{"compound": "Au3RhSb2", "space_group": "P21/m, #11", "method": "r²SCAN+rVV10", "total spin moment [μB/formula unit]": 0.00}
{"compound": "Mn2OSe", "space_group": "Pna21, #33", "method": "r2SCAN", "net magnetic moment [μB/formula unit]": 0.00}
{"compound": "CoNiCl4", "space_group": "Imma, #74", "method": "r²SCAN+U+rVV10", "total magnetic moment [μB per formula unit]": 5.00}
{"compound": "GeAs", "space_group": "R3m", "method": "rev-vdW-DF2", "total magnetic moment [μB per formula unit]": 0.00}
{"compound": "Mg2MnCl6", "space_group": "C2/m", "method": "PBEsol+SOC", "remark": "another spin order may be lower", "net moment [μB/formula unit]": 5.00}
{"compound": "SnCo7", "space_group": "Fm-3m, #225", "method": "LDA", "remark": "another spin order may be lower", "total magnetic moment [μB per formula unit]": 8.81}
{"compound": "ZnCdMgAsP", "space_group": "P3m1, #156", "method": "r²SCAN+rVV10", "total spin moment per formula unit [μB]": 0.00}
{"compound": "CoNiGa2", "space_group": "Fm-3m", "method": "r2SCAN", "net magnetic moment [μB/formula unit]": 1.39}